| compound | theory | calculated excess of the least direct gap over the band gap by G0W0, before the exciton [eV] |
|---|---|---|
| β-Si₃N₄ | G0W0@r²SCAN | 0.23 |